First-principles data

Ti4C3 (C2/m, #12) / G0W0 from r2SCAN / inelastic lifetime τ of 2 eV electrons in the G0W0 approximation: 6.6 fs / electron IMFP at 2 eV (G0W0): 1.9 nm / electron IMFP at 5 eV (G0W0): 0.3 nm / quasihole lifetime at 2 eV from one-shot GW: 8.0 fs / hole IMFP at 2 eV (G0W0): 1.6 nm
LiHf2N3 (Immm), (103) surface / DFT (r2SCAN) / specific surface energy: 1.39 J/m²
MoPbCsF6 (Imma, #74) / r2SCAN+U / energy above the ground-state hull: 19 meV per atom / mass density: 5.27 g cm⁻³ / SOC-corrected formation energy: -2.749 eV per atom
Ru3La4 (C2/m, #12) / DFT (r2SCAN) / elastic tensor component C46: -0.4 GPa
Al3Ga8Sr3 (Immm, #71) / DFT (r2SCAN) / free-carrier plasma frequency: 4.27 eV / root-mean-square Fermi velocity: 6.58 ×10⁵ m/s / ρ0λ product: 19.4 ×10⁻¹⁶ Ω m² / plasma frequency along the direction where it is lowest: 3.43 eV / max. plasma freq.: 4.85 eV / electrical resistivity times electron mean free path (ρ·λ) for transport along the best axis: 17.0 ×10⁻¹⁶ Ω m²
Mo2Er2C3 (C2/m, #12) / DFT (r2SCAN) / Er 5d PDOS at EF (states/eV/Er atom): 0.19 / Mo 4d PDOS at EF (states/eV/Mo atom): 0.38 / C 2p PDOS at EF (states/eV/C atom): 0.085
AlCdCuS3 (Cm, #8), (010) slab, terminated by AlCdCuS3 over AlCdCuS3 / DFT (r2SCAN) / out-of-plane displacement of outer cadmium atoms (positive away from the slab centre): -0.35 Å / out-of-plane displacement of outer copper atoms (positive away from the slab centre): -0.56 Å / out-of-plane displacement of outer aluminum atoms (positive away from the slab centre): -0.53 Å
ordered Cd0.8Zn0.2O (I4, #79) / DFT (r2SCAN) / energy above the ground-state hull: 51 meV per atom / crystal binding energy relative to isolated atoms: 3.28 eV per atom / mass density: 7.96 g cm⁻³
InMgAgSe3 (Cm, #8), electrons in the conduction band / r2SCAN+SOC (remark: The undoped crystal's own electrons and holes change the coefficient by 10 μV/K or more up to 10¹⁸ per cm³ at 900 K, and the second set's often at heavier doping and lower temperature too. Those values hang on the gap, and on giving electrons and holes the same relaxation time. r2SCAN usually makes a gap too narrow. HSE06 gives these bands a gap of 1.21 eV) / (PF/τ)_max (300 K): 1.5 ×10¹⁰ W/(m K² s) / (PF/τ)_max (600 K): 4.0 ×10¹⁰ W/(m K² s) / (PF/τ)_max (900 K): 7.2 ×10¹⁰ W/(m K² s)
InMnCaBr5 (C2/c, #15) / r2SCAN+U+rVV10 / nearest-neighbour Mn–Br distance: 2.51 Å / nearest-neighbour Ca–Br distance: 2.79 Å / nearest-neighbour In–Br distance: 3.10 Å
Pmc21 InGaN2(100) [wurtzite (11-20)] on Imma MgB7(001) / r2SCAN+rVV10 with HSE06 band edges / valence band offset of InGaN2 with respect to MgB7: -1.03 eV / conduction band offset of InGaN2 with respect to MgB7: -1.59 eV
AlGaS2 (Cm), on the lattice of AlGaSe2 / HSE06+D3 / computed band gap Eg: 2.35 eV
Co4NbLu (F-43m, #216) / DFT (r2SCAN) / density of states within about 0.2 eV of the Fermi energy: 1.239 states/eV per atom
Ba3MoOSe4 (Pnma) / DFT (r2SCAN) / mean atomic volume: 27.9 Å³/atom
La2Pb5S8 (C2/m, #12) / r2SCAN+rVV10 / mean atomic volume: 27.6 Å³/atom
Lu2SiO5 (P2_1/c, #14) / DFT (r2SCAN) / gravimetric heat capacity at constant volume (298 K): 0.314 J/(g K)